Calculated properties

Sn$_{8}$Ga$_{7}$Ti$_{20}$ in C2/m, #12 was studied in r²SCAN, where its cell volume (Z = 2) equals 1238 Å³.